Computed values

compound, space group, theory, energy spacing of the two uppermost valence bands [eV]
Mg2CdZnSe4, I-42m, r2SCAN+rVV10, 0.00
Na6Be8O11, P-1, DFT (r2SCAN), 0.02
Rb2GeCl5F, I4mm, r2SCAN+rVV10, 0.10
C24H12Br2O6, P-1, r2SCAN+rVV10, 0.04
NaLaZr2O6, Imm2, DFT (r2SCAN), 0.01
Sr3BiN, P63/mmc, r2SCAN+rVV10, 0.31
K2PbGeCl6, R3, r2SCAN+rVV10, 1.25
Ca2HfSnN4, P2/m, DFT (r2SCAN), 0.00